Computed values

Calculations on CsCeSiSe4 in No. 19 with r2SCAN+rVV10 yield a V_zz(Cs) of 5.99 ×10²¹ V/m², a cesium electric field gradient (EFG) asymmetry parameter of 0.32, a magnitude of the Cs quadrupole coupling constant of 0.497 MHz, a max. NQR freq. (Cs) of 0.105 MHz, a V_zz(Si) of -0.90 ×10²¹ V/m² and a silicon electric field gradient (EFG) asymmetry parameter of 0.37. Calculations on LaPtAu4 in No. 160 with r²SCAN yield a V_zz(La) of 2.67 ×10²¹ V/m², a lanthanum electric field gradient (EFG) asymmetry parameter of 0.00, a magnitude of the La quadrupole coupling constant of 13.3 MHz and a max. NQR freq. (La) of 2.85 MHz. With r²SCAN, we obtain for silver antimonate in No. 227 a V_zz(O) of 9.74 ×10²¹ V/m², an oxygen electric field gradient (EFG) asymmetry parameter of 0.82, a magnitude of the O quadrupole coupling constant of 6.03 MHz and a max. NQR freq. (O) of 1.64 MHz. With r2SCAN+rVV10, we obtain for Tl5Te2I in No. 140 a V_zz(Te) of 5.32 ×10²¹ V/m², a tellurium electric field gradient (EFG) asymmetry parameter of 0.05, a V_zz(I) of 4.38 ×10²¹ V/m², an iodine electric field gradient (EFG) asymmetry parameter of 0.00, a magnitude of the I quadrupole coupling constant of 72.8 MHz and a max. NQR freq. (I) of 21.8 MHz. With r²SCAN, we obtain for Ca3Sc2TaN6 in No. 12 a V_zz(Sc) of 1.04 ×10²¹ V/m², a scandium electric field gradient (EFG) asymmetry parameter of 0.06, a magnitude of the Sc quadrupole coupling constant of 5.53 MHz, a max. NQR freq. (Sc) of 1.19 MHz, a V_zz(Ta) of 3.28 ×10²¹ V/m² and a tantalum electric field gradient (EFG) asymmetry parameter of 0.25. Calculations on RbTeS3 in No. 2 with r2SCAN+rVV10 yield a V_zz(Rb) of 1.48 ×10²¹ V/m², a rubidium electric field gradient (EFG) asymmetry parameter of 0.85, a magnitude of the Rb quadrupole coupling constant of 4.77 MHz, a max. NQR freq. (Rb) of 2.66 MHz, a V_zz(Te) of -33.3 ×10²¹ V/m² and a tellurium electric field gradient (EFG) asymmetry parameter of 0.37. Calculations on CaMoNiP2 in No. 119 with r²SCAN yield a V_zz(Ca) of -1.38 ×10²¹ V/m², a calcium electric field gradient (EFG) asymmetry parameter of 0.00, a magnitude of the Ca quadrupole coupling constant of 1.36 MHz, a max. NQR freq. (Ca) of 0.292 MHz, a V_zz(Mo) of 3.62 ×10²¹ V/m² and a molybdenum electric field gradient (EFG) asymmetry parameter of 0.00. Calculations on Cs2AgP in Cmcm with r2SCAN+rVV10 yield a V_zz(P) of -2.94 ×10²¹ V/m² and a phosphorus electric field gradient (EFG) asymmetry parameter of 0.46. Calculations on D019 Fe3Ga with r²SCAN yield a V_zz(Fe) of 2.90 ×10²¹ V/m², an iron electric field gradient (EFG) asymmetry parameter of 0.13, a V_zz(Ga) of 0.17 ×10²¹ V/m², a gallium electric field gradient (EFG) asymmetry parameter of 0.00, a magnitude of the Ga quadrupole coupling constant of 0.699 MHz and a max. NQR freq. (Ga) of 0.349 MHz. Calculations on C30H32N6NiO4P2S4 in No. 2 with r2SCAN+rVV10 yield a V_zz(Ni) of 1.11 ×10²¹ V/m², a nickel electric field gradient (EFG) asymmetry parameter of 0.98, a magnitude of the Ni quadrupole coupling constant of 4.35 MHz, a max. NQR freq. (Ni) of 2.50 MHz, a V_zz(P) of 4.74 ×10²¹ V/m² and a phosphorus electric field gradient (EFG) asymmetry parameter of 0.51. With r2SCAN+rVV10, we obtain for Na2BiSbSe4 in No. 119 a V_zz(Bi) of -5.54 ×10²¹ V/m², a bismuth electric field gradient (EFG) asymmetry parameter of 0.00, a magnitude of the Bi quadrupole coupling constant of 56.5 MHz, a max. NQR freq. (Bi) of 9.42 MHz, a V_zz(Sb) of 0.083 ×10²¹ V/m² and an antimony electric field gradient (EFG) asymmetry parameter of 0.00. Calculations on α-beryllium iodide in No. 72 with r2SCAN+rVV10 yield a V_zz(Be) of 0.032 ×10²¹ V/m², a beryllium electric field gradient (EFG) asymmetry parameter of 0.08, a magnitude of the Be quadrupole coupling constant of 0.040 MHz, a max. NQR freq. (Be) of 0.020 MHz, a V_zz(I) of -35.4 ×10²¹ V/m² and an iodine electric field gradient (EFG) asymmetry parameter of 0.12. With r2SCAN+rVV10, we obtain for TaS4 in No. 15 a V_zz(Ta) of -10.4 ×10²¹ V/m², a tantalum electric field gradient (EFG) asymmetry parameter of 0.46, a magnitude of the Ta quadrupole coupling constant of 800 MHz and a max. NQR freq. (Ta) of 168 MHz. With r²SCAN, we obtain for La2Pd5 in No. 66 a V_zz(La) of -9.81 ×10²¹ V/m², a lanthanum electric field gradient (EFG) asymmetry parameter of 0.91, a magnitude of the La quadrupole coupling constant of 48.9 MHz and a max. NQR freq. (La) of 9.53 MHz. Calculations on Na4PbPd3O8 in No. 12 with r²SCAN yield a V_zz(Pb) of 22.5 ×10²¹ V/m² and a lead electric field gradient (EFG) asymmetry parameter of 0.69. Calculations on Y3CrPd12 in P4/mmm with r²SCAN yield a V_zz(Cr) of -0.55 ×10²¹ V/m², a chromium electric field gradient (EFG) asymmetry parameter of 0.00, a magnitude of the Cr quadrupole coupling constant of 2.01 MHz and a max. NQR freq. (Cr) of 1.01 MHz. Calculations on Zr2MnRh in No. 123 with r²SCAN yield a V_zz(Zr) of -2.53 ×10²¹ V/m², a zirconium electric field gradient (EFG) asymmetry parameter of 0.03, a magnitude of the Zr quadrupole coupling constant of 10.8 MHz, a max. NQR freq. (Zr) of 3.23 MHz, a V_zz(Mn) of -0.21 ×10²¹ V/m² and a manganese electric field gradient (EFG) asymmetry parameter of 0.00. Calculations on Hf2NbVGe2 in No. 71 with r²SCAN yield a V_zz(Hf) of -13.2 ×10²¹ V/m², a hafnium electric field gradient (EFG) asymmetry parameter of 0.35, a magnitude of the Hf quadrupole coupling constant of 1079 MHz, a max. NQR freq. (Hf) of 228 MHz, a V_zz(Nb) of -4.86 ×10²¹ V/m² and a niobium electric field gradient (EFG) asymmetry parameter of 0.55. With r²SCAN, we obtain for K2Cd2Si2O7 in No. 162 a V_zz(Si) of 3.85 ×10²¹ V/m² and a silicon electric field gradient (EFG) asymmetry parameter of 0.00. Calculations on CoNi2 in No. 62 with r²SCAN yield a V_zz(Co) of -1.28 ×10²¹ V/m², a cobalt electric field gradient (EFG) asymmetry parameter of 0.09, a magnitude of the Co quadrupole coupling constant of 13.0 MHz and a max. NQR freq. (Co) of 2.78 MHz. With r²SCAN, we obtain for InAlO3 in R-3 a V_zz(In) of 5.31 ×10²¹ V/m², an indium electric field gradient (EFG) asymmetry parameter of 0.00, a magnitude of the In quadrupole coupling constant of 99.2 MHz, a max. NQR freq. (In) of 16.5 MHz, a V_zz(Al) of 0.50 ×10²¹ V/m² and an aluminum electric field gradient (EFG) asymmetry parameter of 0.00. Calculations on TlTiSnCl6 in C2/c with r2SCAN+U+rVV10 yield a V_zz(Tl) of 7.86 ×10²¹ V/m², a thallium electric field gradient (EFG) asymmetry parameter of 0.69, a V_zz(Ti) of 6.00 ×10²¹ V/m², a titanium electric field gradient (EFG) asymmetry parameter of 0.03, a magnitude of the Ti quadrupole coupling constant of 35.8 MHz and a max. NQR freq. (Ti) of 7.67 MHz. Calculations on Na4MnPu3S8 in No. 166 with r²SCAN yield a V_zz(Mn) of 0.52 ×10²¹ V/m², a manganese electric field gradient (EFG) asymmetry parameter of 0.00, a magnitude of the Mn quadrupole coupling constant of 4.13 MHz and a max. NQR freq. (Mn) of 1.24 MHz. With r²SCAN, we obtain for Mg2Pt3Cu in No. 65 a V_zz(Mg) of -0.82 ×10²¹ V/m², a magnesium electric field gradient (EFG) asymmetry parameter of 0.19, a magnitude of the Mg quadrupole coupling constant of 3.96 MHz, a max. NQR freq. (Mg) of 1.18 MHz, a V_zz(Cu) of -1.57 ×10²¹ V/m² and a copper electric field gradient (EFG) asymmetry parameter of 0.54.